[r2SCAN+U+rVV10 shifted to the HSE06 gap] monoclinic Tl2Cu2MnBr6 (C2/m): static refractive index n(0) = 2.11, high-frequency dielectric constant ε_∞ = 4.46, 589 nm refractive index = 2.20, birefringence in the long-wavelength limit = 0.037, Δn at 589 nm = 0.040, Abbe value = 17
[r²SCAN] (2 1 1)-oriented pyrochlore Y2Ru2O7 surface: specific surface energy = 1.81 J m-2
[r2SCAN+rVV10] AuSn2Se4 (Cc): average volume per atom = 25.6 Å³/atom
[r²SCAN] Mg3In2Sn6 (P-1): formation enthalpy = 0.05 eV/atom
[r2SCAN+U] (01-12)-oriented rhombohedral AgCoF3 surface (R-3c), AgF-terminated, with F beneath, from the bulk band edges: E_vac − E_VBM = 6.16 eV
[r²SCAN] (0 0 1)-oriented ε-AuSn2 surface, Sn-terminated, with Au beneath: specific surface energy = 0.50 J m-2
[r2SCAN+rVV10] orthorhombic LuSeI (Pmmn): main component V_zz of the EFG tensor at Lu = 1.77 ×10²¹ V/m², asymmetry parameter of the electric field gradient at Lu = 0.59, size of the Lu NMR quadrupolar coupling C_Q = 149 MHz, highest NQR transition frequency for Lu = 30.8 MHz, main component V_zz of the EFG tensor at Se = 2.07 ×10²¹ V/m², asymmetry parameter of the electric field gradient at Se = 0.40
[r²SCAN] Ta6Al7 (R-3m): modulus of rigidity = 103 GPa, modulus of elasticity = 257 GPa, Poisson's ratio ν = 0.25, D_calc = 10.1 g cm⁻³, bulk modulus of elasticity = 171 GPa, universal anisotropic index = 0.09
[r²SCAN] rhombohedral BaSr2Au (R-3m): average volume per atom = 48.9 Å³/atom
[r2SCAN+rVV10 with HSE06 band edges] P6/mmm LaZn5(11-21)/P21/c ZrO2(11-1) interface (remark: this method failed a lab check: a barrier's change between two metals on one substrate): Schottky barrier to the conduction band = 1.13 eV, Schottky barrier to the valence band = 4.07 eV
[PET-OMat-S (machine-learned potential)] α-TiPt, under uniaxial strain of +3% in the [001] direction: lowest zone-centre optic mode frequency (negative when imaginary) = 59.75 cm-1
[r²SCAN] tetragonal Y2RuIr3P4 (P-4m2): density of states at the Fermi level = 0.35 per eV per atom
[r²SCAN] monoclinic KLiZnO2 (C2/m), T/K = 300: cubic-to-harmonic force ratio in percent at classical thermal displacements = 24, percentage share of four-phonon interactions in the scattering of heat-conducting phonons = 13, wave-like tunneling share of κ_L in percent = 7
[r2SCAN+rVV10] orthorhombic RbTlHg2Se4 (I222): theoretical energy band gap = 1.45 eV
[r2SCAN+rVV10] orthorhombic LaI3 (Cmcm), T/K = 300: median heat-carrier speed in the least thermally conductive direction = 0.89 km s⁻¹, median lifetime of heat-carrying phonons along the direction of lowest thermal conductivity = 27 ps
[r2SCAN+rVV10] monoclinic B2S2O9 (C2), T/K = 300: cubic-to-harmonic force ratio in percent at classical thermal displacements = 12, percentage share of four-phonon interactions in the scattering of heat-conducting phonons = 13, wave-like tunneling share of κ_L in percent = 2
[r2SCAN+rVV10] Bi6MoO12 (R-3): self-trapped hole level depth = 0.98 eV, hole self-trapping energy = 0.24 eV
[r2SCAN+rVV10 with HSE06 band edges] I41/a CaWO4(001) deposited on I41/amd TiO2(112): valence band offset of the film with respect to the substrate = -0.735 eV, conduction band offset of the film with respect to the substrate = 1.25 eV
[HSE06+SOC] tetragonal ordered Sr0.2Ca0.8Te (I4/mmm), positive charge carriers (holes): S (300 K, doping 1e+18 cm⁻³) = 447 uV/K, S (300 K, doping 1e+19 cm⁻³) = 254 uV/K, S (300 K, doping 1e+20 cm⁻³) = 91 uV/K, S (300 K, doping 1e+21 cm⁻³) = 23 uV/K
[r²SCAN] F interstitial at the NiSi(100)/Si(111) interface, 0.65×10¹⁴ cm⁻² (remark: another sort of site lies lower; the contact is strongly strained; an idealized interface; this method failed its lab check): ΔE_seg (bulk Si → interface) = -1.29 eV, impurity segregation energy (interface minus bulk NiSi) = -2.83 eV
[r²SCAN] tetragonal Hf3AuIn2 (P4/mmm): mean Bader charge on hafnium atoms = 1.02 e, mean Bader charge on gold atoms = -1.45 e, mean Bader charge on indium atoms = -0.81 e
[r2SCAN+rVV10] triclinic RuC4O4F6 (P-1): elastic constant C24 = 7.3 GPa, elastic constant C25 = 2.1 GPa, elastic constant C26 = 5.1 GPa, elastic constant C34 = -4.6 GPa, elastic constant C35 = -2.8 GPa, elastic constant C36 = 2.5 GPa
[r²SCAN] monoclinic Ba3Pd2Ge4 (C2/m): imaginary part of the interband dielectric function at 0.5 eV = 37, imaginary part of the interband dielectric function at 0.75 eV = 19, imaginary part of the interband dielectric function at 1 eV = 12, imaginary part of the interband dielectric function at 1.25 eV = 12, imaginary part of the interband dielectric function at 1.5 eV = 15, imaginary part of the interband dielectric function at 2 eV = 9.4
[LDA] wurtzite CdS, -1.5% [1-100] uniaxial strain, lateral dimensions fixed: theoretical direct band gap = 0.845 eV [experimental value: unstrained CdS (wurtzite, P63mc): band gap 2.42 eV (at Γ)]
[r²SCAN] LaYO3 (P21/m): average volume per atom = 18.7 Å³/atom
[PBEsol] (0 1 0)-oriented monoclinic ordered In0.6Al0.4P surface (C2/m), 5.6 Å thick layer: specific surface energy = 0.76 J m-2
[r²SCAN] LaNiAuGe2 (P4/nmm): 5d-projected electron count per La site in the occupied bands = 2.3, DOS-weighted average of E − E_F over occupied La 5d states = -2.82 eV, 4f-projected electron count per La site in the occupied bands = 0.2, DOS-weighted average of E − E_F over occupied La 4f states = -1.96 eV, 3d-projected electron count per Ni site in the occupied bands = 8.8, DOS-weighted average of E − E_F over occupied Ni 3d states = -2.19 eV
[r2SCAN+rVV10] P63mc CdS(10-10) on R-3m RbTmS2(10-14), fit 4: work of separation W_sep = 0.550 J m-2, minimum atom–atom distance between film and substrate = 2.55 Å, interface dipole Δ = 1.26 eV
[r2SCAN+U] rhombohedral Mg4VO5 (R-3m): formation energy ΔE_cp relative to the most competing phases = 0 meV per atom
[r2SCAN+rVV10 with HSE06 band edges] Pnma YCuS2(100) deposited on P-3m1 HfSe2(0001): valence band offset of the film with respect to the substrate = -0.181 eV, conduction band offset of the film with respect to the substrate = 1.47 eV
[r2SCAN+rVV10] Rb2TlZnCl5 (I4/mcm): electron DOS effective mass = 0.59 m0, 300 K effective density of conduction-band states N_C = 1.1e+19 per cm³, E_CB2 − E_CB1 = 0.60 eV, effective hole mass = 1.4 m0, hole DOS mass m_dh = 4.4 m0, hole effective density of states (Nv) at 300 K = 2.3e+20 per cm³
[HSE12s] trigonal Ge2SnS3Se3 (P3m1): theoretical direct band gap = 1.057 eV